{"formula": "omega-Ti", "case": "(0001) slab, outermost layer Ti, subsurface 2 Ti and, on the other side, outermost layer 2 Ti, subsurface Ti", "xc": "DFT-r2SCAN", "mean surface energy [J/m²]": 2.38, "mean tensile surface stress averaged over directions [N/m]": 1.7, "experiment": "Ti (phase not stated): mean surface energy = 1.7 J/m² (high temperature, printed temperature unit doubtful)"}
{"formula": "YNi2", "sg": "Cmcm, no. 63", "case": "(130) slab, spin-restricted", "xc": "DFT-r2SCAN", "surface energy [J/m2]": 1.48}
{"formula": "Ir(111)/1L-Bi2Se3 junction", "xc": "r2SCAN+rVV10", "unrelaxed work of separation [J/m²]": 1.18, "spacing [Å]": 2.36, "work function of the contact [eV]": 5.63, "change of vacuum level on adding the sheet [eV]": -0.767}
{"formula": "SrAt3", "sg": "P21/m", "xc": "DFT-HSE06", "calculated band gap with spin-orbit coupling [eV]": 0.00}